Computed values

r2SCAN meta-GGA run on NiCrY₂Si₂C (space group Cm) finished: resistivity–mean free path product along the worst axis = 35.8 ×10⁻¹⁶ Ω m², degree of transport spin polarisation = 12 %